Calculated properties

GaZn<sub>2</sub>LaGe [P4/nmm] by r²SCAN => bulk modulus B 81 GPa
ordered Sc<sub>0.875</sub>Al<sub>0.125</sub>N [I4/mmm] by r²SCAN => lowest q = 0 optical phonon frequency ν<sub>opt</sub> (minus sign if imaginary) -125.3 1/cm
Zn<sub>4</sub>PbTe<sub>5</sub> [R-3m], at a pressure of 4 GPa by r²SCAN => (V − V<sub>0</sub>)/V<sub>0</sub> -5.993 %
InGaTeSe [R3m] by r²SCAN => D<sub>calc</sub> 5.19 g/cc, energy above the lowest-energy combination of other phases 31 meV per atom, energy of cohesion 3.06 eV/atom
NiZrGe [P4/nmm] by r²SCAN => density of states within about 0.4 eV of the Fermi energy 0.560 states/eV per atom
In<sub>3</sub>Rh<sub>2</sub>Ba<sub>3</sub> [Cmcm] by r²SCAN => electronic DOS at the Fermi energy 0.69 per eV per atom
Ag<sub>6</sub>BaF<sub>12</sub> [R-3m] by r²SCAN => electron effective mass m<sub>n</sub>* (density of states) 3.8 mₑ, effective conduction band density of states (300 K) 1.9e+20 cm^-3, energy distance to the next-lowest conduction band with the same spin orientation 0.62 eV, valence-band hole effective mass 0.97 mₑ, valence band DOS mass 5.4 mₑ, effective valence band density of states (300 K) 3.2e+20 cm^-3
MnZn<sub>3</sub>O<sub>4</sub> [Pmn2<sub>1</sub>] by r²SCAN+U (remark: the magnetic order is undecided) => net magnetic moment μ 0.62 Bohr magnetons per atom
Pt<sub>7</sub>MgAs<sub>2</sub> [I4/mmm] by r²SCAN => closest Pt–As contact distance 2.51 angstrom, closest Mg–Pt contact distance 2.79 angstrom
Mg2Pd3Sn2 [R3m] by r²SCAN => cell volume per atom 18.4 Å³ per atom
Ga<sub>2</sub>BaSiSe<sub>6</sub> [P1] by phonons at Γ and the response to a field (r²SCAN) => ε<sub>s</sub> (AMSET input) 13.4, effective polar phonon energy 15 meV
Al<sub>2</sub>Sr<sub>3</sub>SbO<sub>9</sub> [P-3m1] by r²SCAN => d ln M/d ln V 0.05, bulk modulus of elasticity 172 GPa